Simulation summary

Crystal, Symmetry, Method, Result
orthorhombic Sc₃Zn₈, "Immm, #71", r²SCAN, "plasma frequency 4.88 eV; rms band velocity at the Fermi level 5.66 ×10⁵ m/s; figure of merit ρ_0λ 12.7 ×10⁻¹⁶ Ω m²; ħω_p,min 3.42 eV; maximum plasma energy ħω_p 6.36 eV; best-axis ρλ 8.31 ×10⁻¹⁶ Ω m²"
monoclinic Sc₈Ni₃, "C2/m, #12", r²SCAN, "plasma frequency 1.53 eV; rms band velocity at the Fermi level 1.59 ×10⁵ m/s; figure of merit ρ_0λ 36.4 ×10⁻¹⁶ Ω m²; ħω_p,min 1.20 eV; maximum plasma energy ħω_p 1.72 eV; best-axis ρλ 29.2 ×10⁻¹⁶ Ω m²"
cubic Ti₆Rh₇Ga₁₆, "Fm3̄m, #225", r²SCAN, plasma frequency 2.33 eV; rms band velocity at the Fermi level 2.61 ×10⁵ m/s; figure of merit ρ_0λ 26.2 ×10⁻¹⁶ Ω m²
orthorhombic Sr₇Al₄Si₉, "Fmm2, #42", r²SCAN, "plasma frequency 1.61 eV; rms band velocity at the Fermi level 2.87 ×10⁵ m/s; figure of merit ρ_0λ 58.7 ×10⁻¹⁶ Ω m²; ħω_p,min 1.20 eV; maximum plasma energy ħω_p 1.97 eV; best-axis ρλ 43.8 ×10⁻¹⁶ Ω m²"
MgNb2Ru3, P4/mmm, r²SCAN, "plasma frequency 2.87 eV; rms band velocity at the Fermi level 4.38 ×10⁵ m/s; figure of merit ρ_0λ 29.7 ×10⁻¹⁶ Ω m²; ħω_p,min 2.12 eV; maximum plasma energy ħω_p 3.18 eV; best-axis ρλ 24.6 ×10⁻¹⁶ Ω m²"
orthorhombic KRhPaS₃, "Cmcm, #63", r²SCAN, "plasma frequency 1.66 eV; rms band velocity at the Fermi level 3.90 ×10⁵ m/s; figure of merit ρ_0λ 70.5 ×10⁻¹⁶ Ω m²; ħω_p,min 0.06 eV; maximum plasma energy ħω_p 2.82 eV; best-axis ρλ 24.3 ×10⁻¹⁶ Ω m²"
orthorhombic Sc₆Cu₅Ag, "Cmmm, #65", r²SCAN, "plasma frequency 4.85 eV; rms band velocity at the Fermi level 4.97 ×10⁵ m/s; figure of merit ρ_0λ 10.9 ×10⁻¹⁶ Ω m²; ħω_p,min 4.78 eV; maximum plasma energy ħω_p 4.98 eV; best-axis ρλ 10.5 ×10⁻¹⁶ Ω m²"
Ca3Mg4Cu2, C2/m, r²SCAN, "plasma frequency 4.33 eV; rms band velocity at the Fermi level 5.43 ×10⁵ m/s; figure of merit ρ_0λ 16.0 ×10⁻¹⁶ Ω m²; ħω_p,min 3.94 eV; maximum plasma energy ħω_p 4.55 eV; best-axis ρλ 14.5 ×10⁻¹⁶ Ω m²"
tetragonal PrIr₄B₄, "P4₂/n, #86", r²SCAN, "plasma frequency 2.41 eV; rms band velocity at the Fermi level 3.33 ×10⁵ m/s; figure of merit ρ_0λ 30.5 ×10⁻¹⁶ Ω m²; ħω_p,min 1.67 eV; maximum plasma energy ħω_p 3.44 eV; best-axis ρλ 16.7 ×10⁻¹⁶ Ω m²"
tetragonal Y₂MgAl₂, "P4/mbm, #127", r²SCAN, "plasma frequency 3.33 eV; rms band velocity at the Fermi level 3.96 ×10⁵ m/s; figure of merit ρ_0λ 18.6 ×10⁻¹⁶ Ω m²; ħω_p,min 3.23 eV; maximum plasma energy ħω_p 3.38 eV; best-axis ρλ 18.3 ×10⁻¹⁶ Ω m²"
Ti2NbAu, P4/mmm, r²SCAN, "plasma frequency 5.02 eV; rms band velocity at the Fermi level 4.08 ×10⁵ m/s; figure of merit ρ_0λ 8.43 ×10⁻¹⁶ Ω m²; ħω_p,min 4.06 eV; maximum plasma energy ħω_p 5.44 eV; best-axis ρλ 7.25 ×10⁻¹⁶ Ω m²"
tetragonal MgTi₂In₄, "I4/mmm, #139", r²SCAN, "plasma frequency 3.68 eV; rms band velocity at the Fermi level 5.73 ×10⁵ m/s; figure of merit ρ_0λ 22.2 ×10⁻¹⁶ Ω m²; ħω_p,min 3.45 eV; maximum plasma energy ħω_p 4.11 eV; best-axis ρλ 19.0 ×10⁻¹⁶ Ω m²"